First-principles data

[r2SCAN shifted to the HSE06 gap] NiSeS (P213): refractive index at long wavelengths = 3.33, electronic permittivity = 11.1, refractive index at 589 nm = 4.45, onset of direct absorption at 1 per μm = 2.04 eV, calculated onset above band gap = 0.10 eV, onset of direct absorption at 10 per μm = 2.10 eV
[PBEsol] tetragonal ordered BeSn0.5Si0.5P2 (I-4, no. 82): lowest optical phonon at the zone centre (negative if imaginary) = 127.5 cm⁻¹, mean lattice thermal conductivity at 300 K = 40.87 W/(m K), lattice thermal conductivity across the c axis at 300 K = 43.24 W/(m K), lattice thermal conductivity along the c axis at 300 K = 36.15 W/(m K), mean lattice thermal conductivity at 300 K with a single isotope of each element = 44.79 W/(m K)